First-principles data

Compound, Symmetry, Case, measured, Method, Remark, Result
GaPSe4, I-4, at 600 K, -, r2SCAN+rVV10, -, median free path of the heat carriers 19 nm; median group velocity v_g of the heat carriers 1.8 km/s; median lifetime of the phonons responsible for heat conduction 8.9 ps
HfZrIr, Pnma, -, -, r2SCAN, -, unsigned quadrupole coupling constant (QCC) of Zr 16.5 MHz; highest Zr NQR frequency 4.87 MHz
TiZnGa, P63/mmc, -, -, PBEsol, without LO-TO splitting, highest phonon wavenumber at q = 0 (without LO–TO splitting) 267 cm⁻¹
Ir, P63/mmc, -, "Ir (Fm-3m): cohesive energy 690 kJ/mol, or 7.15 eV per atom (298 K, enthalpy of atomisation); Ir (fcc, Fm-3m): density 22.42 g/cm³ (290 K)", r2SCAN, -, theoretical density 22.43 g/cm³; formation energy with respect to competing phases 40 meV per atom; E_coh per atom 7.08 eV per atom; density of states at the Fermi level 0.94 per eV per atom
MgNiSiO4 olivine, -, T = 600 K, -, r2SCAN+U, -, median free path of the heat carriers 14 nm; median group velocity v_g of the heat carriers 4.3 km/s; median lifetime of the phonons responsible for heat conduction 3.3 ps
Ga2S2Te, Cc, -1.5% uniaxial strain parallel to [100], -, PBEsol, -, lowest zone-center optical phonon frequency (negative if imaginary) 50.17 cm⁻¹
CrSiF6, P-1, at 300 K, -, r2SCAN+U, -, size of cubic forces relative to harmonic forces in per cent for classical thermal motion 15; 100 × τ_4ph⁻¹/τ_total⁻¹ for heat-carrying modes 24; percent of lattice heat conduction due to interband phonon tunneling 7
KBa2UO5 (potassium barium uranium oxide), Immm, -, -, r2SCAN+U, -, net magnetization 0.00 μB per atom
Ga5O7(OH), P63mc, -, -, r2SCAN, -, one-dimensional rms displacement of Ga atoms at 0 K 0.036 Å; one-dimensional rms displacement of O atoms at 0 K 0.051 Å; one-dimensional rms displacement of H atoms at 0 K 0.144 Å
LaCuTeS, P21/c, holes, -, r2SCAN+SOC, "The undoped crystal's own electrons and holes change the coefficient by 10 μV/K or more up to 10¹⁸ per cm³ at 600 K and up to 10¹⁹ at 900 K, and the second set's often at heavier doping and lower temperature too. Those values hang on the gap, and on giving electrons and holes the same relaxation time. r2SCAN usually makes a gap too narrow. HSE06 gives these bands a gap of 0.87 eV", Seebeck coefficient α for a doping density of 1e+18/cm³ at 600 K 462 μV K⁻¹; Seebeck coefficient α for a doping density of 1e+19/cm³ at 600 K 320 μV K⁻¹; Seebeck coefficient α for a doping density of 1e+20/cm³ at 600 K 165 μV K⁻¹; Seebeck coefficient α for a doping density of 1e+21/cm³ at 600 K 64 μV K⁻¹
SnBi3, R-3m, -, -, r2SCAN+rVV10, -, B_0 34 GPa
Ta4Mn5Al, P4/mmm, -, -, r2SCAN, -, Ta 5d electron count per atom (filled states) 4.0; centroid of the occupied Ta 5d PDOS (E_F = 0) -2.86 eV; Mn 3d electron count per atom (filled states) 5.9; centroid of the occupied Mn 3d PDOS (E_F = 0) -2.34 eV; Al 3p electron count per atom (filled states) 2.7; centroid of the occupied Al 3p PDOS (E_F = 0) -3.58 eV